Within LDA, LaNi$_{2}$Si$_{2}$ (space group I4/mmm, no. 139) is found to have a DOS near E$_{F}$ (about ±0.2 eV) of 0.790 states/eV per atom. Within r²SCAN, AlB2-type tantalum diboride (space group P6/mmm, no. 191) (at 8 GPa) is found to have a DOS near E$_{F}$ (about ±0.2 eV) of 0.306 states/eV per atom, an average v$_{F}$ of 9.356 10⁵ m/s, an intraband plasma frequency ω$_{p}$ (isotropic average) of 9.572 eV, an ab-plane unscreened plasma frequency of 9.410 eV, a bare c-axis plasma frequency ω$_{p}$,c of 9.887 eV and a (ρλ)_avg over directions of 5.584 10⁻¹⁶ Ω m². Within GGA-PBEsol, Mo$_{2}$CGe (space group P-6m2, no. 187) is found to have a DOS near E$_{F}$ (about ±0.2 eV) of 0.411 states/eV per atom, an average v$_{F}$ of 4.417 10⁵ m/s, a VRH shear modulus G of 152.1 GPa, an isotropic Young's modulus in the Voigt–Reuss–Hill (VRH) scheme of 382.6 GPa, a stiffness matrix element C11 of 408.3 GPa and a stiffness matrix element C12 of 169.8 GPa. H-phase Ti$_{2}$CS was studied in r²SCAN, where its DOS near E$_{F}$ (about ±0.2 eV) equals 0.257 states/eV per atom. A sheet of In$_{2}$GaSe$_{4}$ (two layers, turned 180°, Se over Se) was studied in rev-vdW-DF2, where its DOS near E$_{F}$ (about ±0.2 eV) equals 0.438 states/eV per atom. TiReGe (space group P-62m, no. 189) (+1% uniaxial strain along [11-20]) was studied in r²SCAN (remark: doubtful: the k-mesh, or the interpolation on it, may be too coarse), where its DOS near E$_{F}$ (about ±0.2 eV) equals 0.213 states/eV per atom. Within GGA-PBEsol, L12 Ni$_{3}$Ge (at 12 GPa) (remark: doubtful) is found to have a DOS near E$_{F}$ (about ±0.2 eV) of 0.451 states/eV per atom. PtO$_{2}$ (platinum dioxide) (space group P4$_{2}$/mnm, no. 136) (on the lattice of SnO2) was studied in GGA-PBE, where its DOS near E$_{F}$ (about ±0.2 eV) equals 0.711 states/eV per atom. Within rev-vdW-DF2, NiB (nickel monoboride) (space group Cmcm, no. 63) (+3% biaxial strain in the (001) plane, other dimensions held) is found to have a DOS near E$_{F}$ (about ±0.2 eV) of 0.330 states/eV per atom, an average v$_{F}$ of 4.147 10⁵ m/s, an E$_{strain}$ of 24.91 meV/atom and a mean biaxial stress (tension positive) of 15.65 GPa. Within LDA, Ti$_{2}$CuGa (space group I4/mmm, no. 139) is found to have a DOS near E$_{F}$ (about ±0.2 eV) of 1.092 states/eV per atom and an average v$_{F}$ of 3.187 10⁵ m/s. Within GGA-PBE, TiCuAl2 (space group P-6m2) is found to have a DOS near E$_{F}$ (about ±0.2 eV) of 0.449 states/eV per atom and an average v$_{F}$ of 3.958 10⁵ m/s. Within GGA-PBE, SrSi$_{2}$ (strontium disilicide) (space group P6/mmm, no. 191) (on the lattice of SrGa2) is found to have a DOS near E$_{F}$ (about ±0.2 eV) of 0.576 states/eV per atom and an average v$_{F}$ of 6.377 10⁵ m/s. InGaGe (space group P6$_{3}$/mmc, no. 194) was studied in r2SCAN+D3(BJ) (remark: doubtful: it relaxed to a cell whose proportions differ from the given one's by over 8%), where its DOS near E$_{F}$ (about ±0.2 eV) equals 0.312 states/eV per atom. Within LDA (VWN), fcc copper is found to have a DOS near E$_{F}$ (about ±0.2 eV) of 0.295 states/eV per atom and an average v$_{F}$ of 11.02 10⁵ m/s. Within LDA, AlB2-type zirconium diboride is found to have a DOS near E$_{F}$ (about ±0.2 eV) of 0.101 states/eV per atom. beta-brass (CuZn) (space group Pm-3m) was studied in r²SCAN, where its DOS near E$_{F}$ (about ±0.2 eV) equals 0.236 states/eV per atom, its average v$_{F}$ equals 14.01 10⁵ m/s, its intraband plasma frequency ω$_{p}$ (isotropic average) equals 9.856 eV and its (ρλ)_avg over directions equals 7.162 10⁻¹⁶ Ω m². Within optB88-vdW, CuAl (space group P-6m2, no. 187) is found to have a DOS near E$_{F}$ (about ±0.2 eV) of 0.247 states/eV per atom and an average v$_{F}$ of 8.815 10⁵ m/s. TaWN (space group P4/nmm, no. 129) was studied in WC, where its DOS near E$_{F}$ (about ±0.2 eV) equals 0.248 states/eV per atom. V$_{3}$CdN (space group Pm-3m, no. 221) was studied in GGA-PBEsol, where its DOS near E$_{F}$ (about ±0.2 eV) equals 1.427 states/eV per atom, its VRH shear modulus G equals 51.11 GPa, its isotropic Young's modulus in the Voigt–Reuss–Hill (VRH) scheme equals 142.0 GPa, its stiffness matrix element C11 equals 268.3 GPa, its stiffness matrix element C12 equals 184.9 GPa and its stiffness matrix element C44 equals 58.55 GPa. Within GGA-PBEsol, AuAg$_{2}$Cd (space group P-3m1, no. 164) is found to have a DOS near E$_{F}$ (about ±0.2 eV) of 0.281 states/eV per atom, an average v$_{F}$ of 11.37 10⁵ m/s, a VRH shear modulus G of 28.85 GPa, an isotropic Young's modulus in the Voigt–Reuss–Hill (VRH) scheme of 80.04 GPa, a stiffness matrix element C11 of 156.4 GPa and a stiffness matrix element C12 of 109.2 GPa. Pt$_{2}$Ga$_{3}$ (space group P-3m1, no. 164) (+1.5% biaxial strain in the (0001) plane) was studied in PBE+SOC, where its DOS near E$_{F}$ (about ±0.2 eV) equals 0.222 states/eV per atom. Within RPBE, cubic ReO3 (space group Pm-3m) (-2.25% uniaxial strain along [110]) (remark: doubtful) is found to have a DOS near E$_{F}$ (about ±0.2 eV) of 0.235 states/eV per atom. L12 CrPt$_{3}$ was studied in r²SCAN, where its DOS near E$_{F}$ (about ±0.2 eV) equals 1.247 states/eV per atom, its spin polarisation of the electronic states near the Fermi level equals 50.64 % and its largest local spin magnetic moment μ$_{spin}$ equals 3.087 μB. Experiment gives it an ordered moment of 2.22 μB (for Cr, 300 K, ordered alloy). δ-TiCu was studied in r²SCAN, where its DOS near E$_{F}$ (about ±0.2 eV) equals 1.191 states/eV per atom, its average v$_{F}$ equals 3.844 10⁵ m/s, its stiffness matrix element C11 equals 113.0 GPa, its stiffness matrix element C12 equals 152.3 GPa, its stiffness matrix element C13 equals 128.8 GPa and its stiffness matrix element C33 equals 194.1 GPa.